Within r2SCAN+U, NiSnF4 (P-1, #2) (temperature: 60) (remark: without scattering by spins) is found to have a r2SCAN+U Boltzmann-transport lattice thermal conductivity κl along the highest-κ direction at 60 K of 8.13 W m⁻¹ K⁻¹, an average lattice thermal conductivity of the isotopically pure crystal at 60 K (BTE, r2SCAN+U) of 6.57 W m⁻¹ K⁻¹, a BTE-calculated LTC along the a axis at 60 K using r2SCAN+U of 8.13 W m⁻¹ K⁻¹, a b-axis lattice thermal conductivity κl at T = 60 K from Boltzmann transport theory at the r²SCAN+U level of 6.57 W m⁻¹ K⁻¹ and a c-axis lattice thermal conductivity at 60 K from the Boltzmann transport equation with r2SCAN+U of 5.29 W m⁻¹ K⁻¹.